Calculated properties

At the DFT-r2SCAN level, Ba2RuOF6 (space group Cc) (remark: may be too low, without LO-TO splitting) shows a high-frequency edge of the phonon DOS of 859 1/cm.